compound & space group & method & result \\
\hline
Rb$_{2}$NaSbSeS$_{3}$ & Cm & r2SCAN+rVV10 & lowest optical vibration at Γ 53 cm⁻¹; highest vibration at Γ, with the longitudinal shift 383 cm⁻¹; mean frequency of the polar vibrations 87 cm⁻¹ \\
stibnite Sb2S3 & Pnma & r2SCAN+rVV10 & lowest optical vibration at Γ 24 cm⁻¹; highest vibration at Γ, with the longitudinal shift 345 cm⁻¹ \\
NbFe$_{6}$Al$_{5}$ & P2/m & r²SCAN & lowest optical vibration at Γ 133 cm⁻¹; highest vibration at Γ, without the longitudinal shift 382 cm⁻¹ \\
Li$_{2}$BaSn$_{2}$Te$_{4}$ & R-3m & r2SCAN+rVV10 & lowest optical vibration at Γ 30 cm⁻¹; highest vibration at Γ, with the longitudinal shift 329 cm⁻¹; mean frequency of the polar vibrations 52 cm⁻¹ \\
SrV10O15 & Cmce & r2SCAN+U & lowest optical vibration at Γ 40 cm⁻¹ \\